Q: What does DFT-r2SCAN give for Cu2ZnIn2S5 (Cm)?
A: The cell volume V (20 atoms) is 417.8 Å³ and the volume per atom is 20.89 Å³.

Q: What does DFT-r2SCAN give for Sc4AuCu2Cd (R-3m)?
A: The unit-cell volume (hexagonal axes, Z = 3) is 452.5 Å³ and the volume per atom is 18.85 Å³.

Task: estimate the DFT-HSE06 result for Hf2N2Se (Immm).
Answer: cell volume V (Z = 2) 172.7 Å³ and volume per atom 17.27 Å³

Q: What does DFT-HSE06 give for LaIrSi3 (I4mm)?
A: The unit cell volume is 179.4 Å³, the number of formula units Z is 2 and the volume per atom is 17.94 Å³.

Task: estimate the DFT-PBEsol result for Au3CuAg2 (C2/m).
Answer: unit-cell volume (12 atoms) 191.8 Å³

Task: estimate the DFT (LDA) result for Mg2PtSi (P63/mmc).
Answer: cell volume 131.1 Å³ and number of atoms in the cell 8

Q: What does rigid-ion Morse (force field) give for ordered Ba0.5Sr0.5ZrO3 (Imm2)?
A: The unit cell volume is 290.5 Å³ and the number of atoms in the cell is 20.

Q: What does DFT-r2SCAN give for ordered Ba2GeSe0.5S3.5 (P1)?
A: The unit-cell volume (14 atoms) is 398.8 Å³.

Task: estimate the DFT-r2SCAN result for wurtzite SiGe.
Answer: conventional cell volume 85.16 Å³, number of formula units Z 2 and volume per atom 21.29 Å³

Task: estimate the DFT-r2SCAN result for LaNi2Al (P63/mmc).
Answer: unit cell volume 147.8 Å³, number of formula units Z 2 and volume per atom 18.48 Å³

Task: estimate the DFT-r2SCAN result for Mg3Y2Hf (P4/mmm).
Answer: cell volume (6 atoms) 151.8 Å³

Q: What does r2SCAN+U give for Ca8La8Mn7Fe8NbO48 (P1)?
A: The unit-cell volume is 919.2 Å³ and the number of atoms in the cell is 80.

Task: estimate the DFT (LDA) result for KLi2F3 (Immm).
Answer: conventional cell volume (12 atoms) 126.9 Å³ and volume per atom 10.58 Å³

Q: What does r2SCAN-L give for IrPTe (Pmn21)?
A: The unit cell volume (Z = 2) is 117.3 Å³.

Q: What does PBE+D3(BJ) give for ZnSnN2 (P-6m2)?
A: The unit cell volume is 52.90 Å³ and the number of atoms in the cell is 4.

Q: What does DFT-r2SCAN give for Sr4Mg6F19 (I23)?
A: The volume of the conventional unit cell is 766.8 Å³ and the number of formula units Z is 2.

Q: What does DFT-HSE06 give for LaNi5Al2 (I4/mmm)?
A: The volume of the conventional unit cell (Z = 2) is 217.8 Å³.

Task: estimate the MS2 result for wurtzite CdS (P63mc).
Answer: cell volume V 101.9 Å³ and number of formula units Z 2

Q: What does DFT-r2SCAN give for NiCu3 (P4/mmm)?
A: The unit cell volume (4 atoms) is 44.54 Å³ and the volume per atom is 11.13 Å³.

Task: estimate the r2SCAN+rVV10 result for Rb2PtBr5 (P4/mmm).
Answer: unit cell volume 551.2 Å³, number of atoms in the cell 16 and volume per atom 34.45 Å³

Q: What does DFT-HSE06 give for SrLaAg2Ga2 (P-3m1)?
A: The volume of the conventional unit cell (Z = 1) is 153.2 Å³.

Q: What does DFT-r2SCAN give for Na3Sc3TiS8 (R-3m)?
A: The unit-cell volume (hexagonal axes, Z = 3) is 942.3 Å³ and the volume per atom is 20.94 Å³.

Task: estimate the DFT-r2SCAN result for orthorhombic monostrontium ruthenate.
Answer: volume of the conventional unit cell 242.6 Å³, number of atoms in the cell 20 and volume per atom 12.13 Å³

Task: estimate the r2SCAN+D3(BJ) result for BSe (boron monoselenide) (P-3m1).
Answer: conventional cell volume (4 atoms) 65.51 Å³

Q: What does DFT-PBE give for Sc (scandium) (R-3m)?
A: The cell volume V (hexagonal axes, 9 atoms) is 222.2 Å³.

Q: What does SevenNet-0 (machine-learned potential) give for MgCuO2 (Pmn21)?
A: The unit cell volume is 96.02 Å³ and the number of formula units Z is 2.

Task: estimate the rVV10 result for CaCrBr5Cl (P1).
Answer: cell volume V 226.0 Å³ and number of atoms in the cell 8

Q: What does r2SCAN+rVV10 give for La4ZnSb2 (I-42d)?
A: The unit cell volume is 880.3 Å³, the number of formula units Z is 4 and the volume per atom is 31.44 Å³.

Q: What does DFT-r2SCAN give for TiVN (P4/nmm)?
A: The volume of the unit cell is 65.88 Å³ and the number of atoms in the cell is 6.

Task: estimate the DFT-PBEsol result for KAgPtF6 (P312).
Answer: unit-cell volume (Z = 1) 160.4 Å³

Task: estimate the DFT-r2SCAN result for GdSbO4 (I41/a).
Answer: volume of the unit cell (Z = 4) 312.1 Å³

Task: estimate the GFN1-xTB (tight binding) result for GaB4As5 (R3m).
Answer: cell volume (hexagonal axes, 30 atoms) 447.9 Å³